DFT results

With r2SCAN, for the best-conducting or the mean polarisation, we obtain for SrMgCu10 (Pmmm, orthorhombic) a lowest plasmon energy for the electric field along the most conductive direction or averaged over directions of 7.77 eV.

With r2SCAN, for the best-conducting or the mean polarisation, we obtain for Zr2Ni2P3 (C2/m, monoclinic) (remark: above a zero of ε1 at 0.49 eV that is too damped to count) a lowest plasmon energy for the electric field along the most conductive direction or averaged over directions of 19.81 eV.